Within HSE06 with spin-orbit coupling, Hg3W7As2S12 (space group P-6) is found to have a spin splitting at the conduction edge in HSE06 of 22 meV, a band gap with spin-orbit coupling in HSE06 of 1.38 eV, a spin splitting at the valence edge in HSE06 of 504 meV, an excess of the least direct gap over the band gap with spin-orbit coupling in HSE06 of 0.00 eV and a valley splitting of the valence edge in HSE06 of 504 meV.
Within HSE06 with spin-orbit coupling, AgBiHgI6 (space group C2, monoclinic) is found to have a spin splitting at the conduction edge in HSE06 of 358 meV.